Simulation summary

Compound; Space group; Case; Functional; Electronic specific-heat coefficient γ [mJ/(mol K²)]
hexagonal Nb6CuP2; #189; -; PBEsol+DMFT; 21.258
monoclinic MgNi5As2; #12; -; PBEsol+DMFT; 18.320
orthorhombic TaNi2Si2; #69; -; PBEsol+DMFT; 4.945
PtPdNi2; -; (11-20) slab, thickness ≈ 8 Å; PBEsol+DMFT; 49.20
ZrV3C4; Pm-3m; on the lattice of TaV3C4; PBEsol+DMFT; 11.184
monoclinic V3Zn6Al2Ga; #12; ε_biax = -0.75% in the (001) plane; PBEsol+DMFT; 13.69
rhombohedral ordered Ti0.2Zr0.8; #166; -; PBEsol+DMFT; 5.068
tetragonal Mn2Ta2CSi2; #139; -; PBEsol+DMFT; 30.975
CrN; P63mc; on the lattice of MoN; PBEsol+DMFT; 10.770
monoclinic Ta4VB6; #10; -; PBEsol+DMFT; 10.30
trigonal WMo2O8; #164; ε_biax = -3% in the (0001) plane; PBEsol+DMFT; 6.79
IrCo4; I4/m; (100) surface, 8.4 Å film; PBEsol+DMFT; 85.25
tetragonal PtRh4Au4; #139; -; PBEsol+DMFT; 57.348
rhombohedral Mn2S3; #167; (0001) in-plane biaxial strain of -1.5%, no out-of-plane cell relaxation; PBEsol+DMFT; 69.50
hexagonal CrV2WN4; #187; +3% uniaxial deformation along [0001], cell otherwise fixed; PBEsol+DMFT; 19.040
monoclinic VSnSSe3; #8; with the lattice vectors of ZrSnSSe3; PBEsol+DMFT; 49.332